First-principles data

Formula, Symmetry, Case, Theory, Result
Zr3GeO8 (001) (I-42m) on a SiO2 (001) (P4_12_12) substrate, -, -, r2SCAN+rVV10, shortest interatomic distance across the interface 1.65 Å; interface dipole potential step ΔV -1.03 eV
Sc4BiSb2Se, P2/m, -, r2SCAN, electric field gradient Vzz at Bi 1.29 ×10²¹ V/m²; EFG asymmetry parameter η at the Bi site 0.97; magnitude of e²qQ/h at the Bi site 13.2 MHz; highest NQR transition frequency for Bi 2.02 MHz; electric field gradient Vzz at Se 1.60 ×10²¹ V/m²; EFG asymmetry parameter η at the Se site 0.55
Sn3Se3S, P21/m, "sheet, 2 layers", rVV10, energy of cleavage 0.7 J/m²
Cs2YbBr4, I4/mmm, -, r2SCAN+rVV10, electron DOS effective mass 0.36 mₑ; conduction band effective density of states Nc at room temperature 5.5e+18 cm^-3; energy separation to the next conduction band 0.32 eV; hole DOS effective mass 36 mₑ; valence-band effective DOS at room temperature 5.4e+21 cm^-3; energy separation between the two highest valence bands 0.00 eV